Simulation summary

We ran HISS on Cu3AlNi2 in P3m1 (remark: doubtful; another spin order may be lower) and found that its net moment is 1.47 μB/formula unit.
When Ni2AlSi in P21 is calculated with PBE, the magnetic moment is 0.00 μB/formula unit.
When AgAlO2 in P63/mmc is calculated with r2SCANh, the total spin moment is 0.00 μB per formula unit.
We ran r2SCAN on Mn2PdPt5 in Pbam, no. 55 and found that its total magnetic moment per formula unit is 9.29 μB.
When Fe2CoNi in Pmmm, no. 47 is calculated with vdW-DF2, the total spin moment per formula unit is 7.21 μB.
We ran r2SCAN+rVV10 on ScIrCoGe in F-43m, no. 216 (remark: another spin order may be lower) and found that its total magnetic moment per formula unit is 1.03 μB.
When Be4In5Al3S16 in P-1, no. 2 is calculated with r2SCANh, the magnetic moment per formula unit is 0.00 μB.
When Na3GdO3 in Pmmm is calculated with r2SCAN, the magnetic moment is 0.00 μB per formula unit.
When PtTeBr2 in P-1 is calculated with r2SCAN+rVV10, the magnetic moment is 0.00 μB/formula unit.
When Y3Zr7Si6 in P-62m, no. 189 is calculated with r2SCAN, the total magnetic moment per formula unit is 0.00 μ_B.
When RbBiF4 in I4_1/amd, no. 141 is calculated with r2SCAN, the magnetic moment is 0.00 μB per formula unit.
We ran PBEsol on MnRhAl2 in I4/mmm, no. 139 and found that its total magnetic moment is 0.00 μB/formula unit.